r2SCAN+rVV10 with HSE06 band edges predicts that F-43m AlP(110) on F-43m AlAs(110) has a valence band offset E$_{v}$(film) − E$_{v}$(substrate) of -0.736 eV and a conduction band offset E$_{c}$(film) − E$_{c}$(substrate) of -0.450 eV.